Calculated properties

Within RPA, on RPBE's structures, trigonal Rh$_{3}$Cu$_{2}$Sb(11$\bar{2}$0) [P$\bar{3}$m1] is found to have an adsorption energy of CO in the RPA of -1.60 eV.